[r2SCAN] PdRh5Te8 (F-43m, no. 216): 400–700 nm absorption cross section per volume of a sphere in water in the small-particle limit = 15 μm²/μm³, 700–1350 nm absorption cross section per volume of a sphere in water in the small-particle limit = 6.7 μm²/μm³
[HSE06] GeLi2Se4Sn (Cm, no. 8): theoretical band gap Eg = 2.09 eV
[MACE-MPA-0 (machine-learned potential)] Y2Mn2CoCuGe4 (C222): G_VRH = 51.54 GPa, VRH Young's modulus = 131.4 GPa, Poisson's ratio (Hill) = 0.275, vL (polycrystal) = 4.933 km/s, polycrystalline transverse sound velocity = 2.748 km/s, ΘD (elastic) = 354.0 K
[HSE06+BSE] Ca2SCl2 (R-3m): ground-state direct-exciton binding energy = 1.011 eV, excitation energy of the lowest-lying bright excitonic state = 4.441 eV, refractive index at 589 nm including excitonic effects = 2.041
[r2SCAN] Ca4Sr3Zn (P4/mmm, no. 123): net magnetic moment μ = 0.07 μ_B/atom
[r2SCAN] ErMnNi4 (F-43m, no. 216), dilute Ta solute (remark: it replaces Er; 4f moments left out): solution energy E_sol at solute saturation = 0.34 eV, volume change ΔV = -7.7 Å³ per solute atom, magnetic moment of the solute atom = -0.3 μ_B
[r2SCAN] Eu2GdO6Sb (I4/m, no. 87): Eu local moment = 6.79 μ_B, Gd local moment = 6.83 μ_B
[PBEsol] Hf3O11Sr4Ti (Pm, no. 6): theoretical band gap Eg = 0.00 eV
[r2SCAN+rVV10] Hf3Te4 (C2/m, no. 12): C11 = 128 GPa, C12 = 41.6 GPa, C13 = 36.3 GPa, C22 = 113 GPa, C23 = 50.7 GPa, C33 = 151 GPa
[r2SCAN's bands fitted to HSE06's (with spin-orbit coupling)] PbSn2GeTe4 (Cm), temperature: 600, bands: hse06, doping: 19: band gap Eg used in the calculation (HSE06 including spin–orbit interaction, overlap counted as negative) = 0.41 eV
[r2SCAN] GeMn3N (I4/mcm, no. 140): net magnetic moment μ = 0.65 μ_B/atom; vs measured: saturation moment per atom 0.158 μB (T4 tetragonal, approximate, extrapolated to 0 K and infinite field)
[r2SCAN+rVV10] Cu4GaTe5 (R3m, no. 160): interband imaginary permittivity ε″ at 0.5 eV = 48, interband imaginary permittivity ε″ at 0.75 eV = 24, interband imaginary permittivity ε″ at 1 eV = 13, interband imaginary permittivity ε″ at 1.25 eV = 6.2, interband imaginary permittivity ε″ at 1.5 eV = 3.9, interband imaginary permittivity ε″ at 2 eV = 3.1
[r2SCAN] Li2Mg2NaO6Sb (C2/m, no. 12): density of states effective mass for electrons = 0.47 m_e, Nc at 300 K = 8.2e+18 cm⁻³, energy separation between the two lowest conduction bands = 3.46 eV, valence-band hole effective mass = 4.0 m_e, m*_DOS,h = 12 m_e, valence band effective density of states Nv at 300 K = 1e+21 cm⁻³
[r2SCAN+U shifted to the HSE06 gap] Fe3O12Te4 (P21/c, no. 14): refractive index at 589 nm in a direction 25° from the a axis = 2.25, refractive index at 589 nm at 43° to the c axis = 2.39, refractive index at 589 nm for light polarized along b = 2.46
[r2SCAN and r2SCAN+rVV10] AgBaSSe2Y (Cmcm, no. 63): static k value = 14.7
[PBEsol] Co7Mn6 (R-3m, no. 166) (remark: doubtful: the run may have ended in a false, metastable or unconverged electronic or spin state): heat of formation = 0.13 eV per atom
[HSE06] Ni3RhSe6 (R3, no. 146): magnitude of the largest Ni magnetic moment within atomic spheres = 1.24 μ_B
[r2SCAN+rVV10] F6FeSn (R-3, no. 148): net magnetic moment μ = 0.50 μ_B/atom
[r2SCAN] Ag3Mg2O6Pt (C2/m, no. 12), 600 K: median heat-carrier speed in the least thermally conductive direction = 1.8 km/s, κ-weighted median phonon lifetime for transport along the least conductive direction = 13 ps
[PBEsol] BiCsTe2 (R3m, no. 160): electron effective mass m* = 0.14 m_e
[evGW0@r2SCAN] C7H3ClN2O2 (P-1, no. 2), under an applied pressure of 1.5 GPa: theoretical lowest direct band-gap energy E_dir = 5.916 eV
[HSE06] MgAl2SiN4 (I-42m), Mg on Al's site (remark: further charges may be stable): (0/−1) defect level above the top of the valence band = 0.78 eV, (0/−1) defect level below the bottom of the conduction band = 3.70 eV
[the Bethe-Salpeter equation (on r2SCAN's bands)] O8SmTlW2 (C2/c, no. 15): S1 exciton binding energy (BSE) = 0.598 eV, E(first bright exciton) − E(S1) = 0.000 meV, E(first non-dark singlet) − E(S1) = 0.000 meV, total oscillator strength of the lowest bright exciton = 0.07 per nm³, singlet–triplet exchange splitting of the lowest exciton = 411.6 meV
[r2SCAN] NiRhSnTi (F-43m, no. 216): Ni–Sn nearest-neighbor distance = 2.69 Å, Ti–Ni nearest-neighbor distance = 2.69 Å, Ti–Rh nearest-neighbor distance = 2.69 Å